DFT results

PBEsol run on Pd2AlGe [P21/c, no. 14] finished: wavenumber of the lowest-lying optical phonon at the Brillouin zone centre (negative if imaginary) = 73.39 cm-1
PBEsol run on Li2AgAsSeS3 [Cm, no. 8], (100)-plane biaxial strain: -2.4% finished: mean atomic volume = 20.7 Å3/atom
PBEsol run on NbInPb [Cmcm, no. 63] finished: wavenumber of the lowest-lying optical phonon at the Brillouin zone centre (negative if imaginary) = 49.37 cm-1
r2SCAN run on K2BiPaO6 [Fm-3m, no. 225] finished: heat of formation = -2.35 eV per atom
r2SCAN run on Ba6Pd2Ag [P-31m], (0001) surface, ending in 3 Ba over 2 Pd finished: work function Φ = 2.40 eV
r²SCAN+rVV10 run on B35 CoSn(20-21) deposited on tetragonal molybdenum dioxide (100) finished: W_sep = 1.73 J m⁻², shortest interfacial contact distance = 1.88 Å, Φ(CoSn) − Φ(MoO2) = -1.61 eV
r²SCAN+rVV10 run on tetragonal zirconium trialuminide (001) deposited on tetragonal dicobalt boride (101) finished: W_sep = 4.03 J m⁻², shortest interfacial contact distance = 2.30 Å, Φ(ZrAl3) − Φ(Co2B) = -0.28 eV
HSE06 with spin–orbit coupling run on SrMg2As2 [P-3m1, no. 164] finished: thermoelectric power of the undoped crystal parallel to the a axis at 900 K = -538 μV K⁻¹, intrinsic Seebeck coefficient along the c axis at 900 K = 447 μV K⁻¹